DFT results

At the r2SCAN+SOC level, Ti4Mn3Co (P4/mmm) shows a local orbital moment on Co for spin quantisation along the c axis of 0.031 Bohr magnetons and a Co orbital moment for magnetization along the a axis of 0.029 Bohr magnetons.

According to r2SCAN meta-GGA, Nb3Rh3Pd2 (Pmmm, #47) has a R(450 nm) of 61 %, a R(550 nm) of 65 %, a R(633 nm) of 67 % and a R(650 nm) of 67 %.

According to r2SCAN meta-GGA, an arsenic substitutional on silicon (As_{Si}) (site 3 of 3) in Ge5Si3C6 (Cm, #8) (1/9 substitution) has a unit-cell parameter a of 5.602 Å, a b lattice parameter of 3.235 Å, a c of 19.85 Å, a mean distance between the dopant and its 3 nearest neighbours of 2.116 Å and a change in cell volume per atom of 0.998 %.

According to r2SCAN meta-GGA, Rb2K2Sb2O5 (Cm, #8) has an enthalpy of formation of -1.7 eV per atom.

According to r2SCAN meta-GGA, La3O4Te (P4/mmm) has a Te 5s PDOS per atom integrated over occupied states of 1.8, a centre of gravity of the occupied Te 5s states with respect to the Fermi energy of -9.89 eV, a Te 5p PDOS per atom integrated over occupied states of 4.4 and a centre of gravity of the occupied Te 5p states with respect to the Fermi energy of -1.21 eV.

At the HSE06 hybrid DFT level, Tl2HgSnCl4 (C2/m) shows a calculated energy gap of 2.1 eV.

At the r2SCAN meta-GGA level, CaCu2Zn2 (I4/mmm, #139) shows an average partial charge on calcium by Bader partitioning of 1.42 e, an average partial charge on copper by Bader partitioning of -0.50 e and an average partial charge on zinc by Bader partitioning of -0.21 e.

According to r2SCAN+SOC, electron transport in Sr3Be2O5 (P21/c, #14) has a Seebeck coefficient at room temperature and a carrier concentration of 1e+18 cm⁻³ of -393 μV/K, a Seebeck coefficient at room temperature and a carrier concentration of 1e+19 cm⁻³ of -203 μV/K and a Seebeck coefficient at room temperature and a carrier concentration of 1e+20 cm⁻³ of -63 μV/K.

At the r2SCAN+rVV10 level, RbTaTe3 (P63/mmc) shows a Re(ε) at 633 nm of -1.1 and an imaginary part of the relative permittivity at 633 nm of 7.6.

At the r2SCAN meta-GGA level, Ge in dilute solid solution in Hf5CN4 (R-3m, #166) shows an enthalpy of dissolution per Ge atom of 2.56 eV, an enthalpy of solution of Ge at saturation of 3.19 eV and a ΔV_rel(Ge) of 15.0 Å3.

According to r2SCAN meta-GGA, Y4GeAsSe2 (P2/m, #10) has a 11 component of the elastic stiffness tensor in Voigt notation of 144 GPa, a 12 component of the elastic stiffness tensor in Voigt notation of 39.0 GPa, a 13 component of the elastic stiffness tensor in Voigt notation of 49.1 GPa, a 22 component of the elastic stiffness tensor in Voigt notation of 144 GPa, a 23 component of the elastic stiffness tensor in Voigt notation of 49.5 GPa and a 33 component of the elastic stiffness tensor in Voigt notation of 126 GPa.

At the r2SCAN meta-GGA level, Sc4NiGe8 (Pmm2, #25) shows a Ni–Ge nearest-neighbor distance of 2.25 Å, a d_NN(Ge–Ge) of 2.50 Å and a Sc–Ge nearest-neighbor distance of 2.81 Å.